First-principles data

C8H28F6N2O4V2 (space group P-1, triclinic)
functional: r2SCAN+D3(BJ)
remark: another spin order may be lower
magnetic moment per formula unit: 2.0 μB